DFT results

Q: What does DFT-r2SCAN give for GaPt$_{6}$Y in P4/mmm?
A: The a-axis lattice constant is 4.036 Å and the unit-cell edge length c is 7.897 Å.

Task: estimate the r2SCAN+rVV10 shifted to the HSE06 gap result for MgErKCl$_{6}$ in P$\bar{3}$1c.
Answer: long-wavelength limit of the optical refractive index n$_{∞}$ 1.65, ε$_{inf}$ 2.73, refractive index at a wavelength of 589 nm 1.67, static electronic birefringence 0.015, 589 nm birefringence 0.017 and Abbe number V$_{d}$ 47

Q: What does DFT-PBEsol give for Ni$_{3}$Pt$_{5}$ in I$\bar{4}$m2?
A: The density of electronic states g(E) within roughly 0.2 eV on either side of the Fermi level is 1.650 states/eV per atom, the spin polarization near the Fermi level is -38.83 % and the maximum local spin moment is 0.678 Bohr magnetons.

Task: estimate the DFT-HSE06 result for titanium replacing tantalum (Ti$_\text{Ta}$) in baddeleyite-type tantalum oxynitride.
Answer: E(2+/3+) - E$_{VBM}$ 0.70 eV and E$_{CBM}$ - E(2+/3+) 2.45 eV

Task: estimate the DFT-r2SCAN result for MnGeSi$_{2}$N$_{5}$ in P$\bar{1}$.
Answer: magnetic moment per atom 0.00 μB per atom

Task: estimate the DFT (LDA) result for InTa$_{3}$ in P4/mmm.
Answer: density of electronic states g(E) within roughly 0.2 eV on either side of the Fermi level 0.536 states/eV per atom and Fermi velocity averaged over the Fermi surface 3.623 10⁵ m/s

Q: What does DFT-PBEsol give for lanthanum arsenate (LaAsO$_{4}$) in I4$_{1}$/a?
A: The lowest zone-centre optic mode frequency (negative when imaginary) is 111.4 1/cm, the mean high-frequency relative permittivity is 4.095, the directionally averaged long-wavelength refractive index is 2.023 and the n$_{e}$ − n$_{o}$ is -0.015.

Task: estimate the r2SCAN with HSE06 band edges result for Se on P's site in Au3SnP7 in P21/m (site 4f at 0.28 0.09 0.2).
Answer: E(0/+) - E$_{VBM}$ 0.46 eV and E$_{CBM}$ - E(0/+) 0.01 eV

Q: What does DFT-r2SCAN give for ScAuS$_{2}$ in R$\bar{3}$m (for T = 300 K)?
A: The a-axis κ$_{ph}$ within one 100 nm crystallite is 4.5 W/(m K), the b-axis lattice thermal conductivity of a single 100 nm grain is 4.5 W/(m K) and the lattice thermal conductivity along the c axis within a single 100 nm grain is 6.0 W/(m K).

Task: estimate the r2SCAN + SOC result for n-type carriers in rock-salt cesium hydride in Fm$\bar{3}$m.
Answer: thermoelectric power at 300 K and a carrier density of 1e+18 cm⁻³ -515 uV/K, thermoelectric power at 300 K and a carrier density of 1e+19 cm⁻³ -319 uV/K, thermoelectric power at 300 K and a carrier density of 1e+20 cm⁻³ -140 uV/K and thermoelectric power at 300 K and a carrier density of 1e+21 cm⁻³ -37 uV/K

Q: What does DFT-r2SCAN give for Mg$_{4}$Ca$_{3}$Ge$_{4}$ in Immm?
A: The Mg-site V$_{zz}$ is -0.51 ×10²¹ V/m², the η$_{Q}$(Mg) is 0.47, the Mg NQCC (absolute value) is 2.48 MHz and the highest-frequency Mg NQR line is 0.715 MHz.

Task: estimate the DFT-r2SCAN result for Ni$_{5}$Fe$_{2}$Zr$_{2}$ in C2/m.
Answer: bulk modulus 176 GPa

Q: What does SevenNet-l3i5 (machine-learned potential) give for Ga3Al2N4As in Cm (remark: without LO-TO splitting)?
A: The maximum zone-center phonon frequency (no LO-TO splitting) is 593 1/cm.

Task: estimate the r2SCAN+D3(BJ) result for Pt$_{4}$SnS$_{4}$Se$_{6}$ in P3m1.
Answer: theoretical density 7.920 g/cm³, mean distance to the closest neighbouring atom 2.495 Å, a-axis lattice constant 3.674 Å, unit-cell edge length c 26.93 Å and average nearest-neighbor distance at the 6-coordinate Sn site 2.623 Å

Q: What does DFT-r2SCAN give for the BiGaPt$_{2}$Zr$_{2}$(001) surface in I$\bar{4}$2d (terminated by a half-occupied layer of Pt over Zr$_{2}$GaBi)?
A: The surface formation energy is 1.81 J/m^2.

Q: What does PBEsol+SOC give for the Ag$_{2}$BaSiSe$_{2}$Te$_{2}$(110) surface in Fmm2 (3.6 Å thick layer) (remark: doubtful: it includes the strain energy of another functional's geometry)?
A: The surface formation energy is 0.26 J/m^2.